Computed values

Crystal, Space group, Functional, Unit cell volume (Z = 1) [Å³]
Ga2InP3, "P3m1, #156", PET-OMAD-S (machine-learned potential), 131.1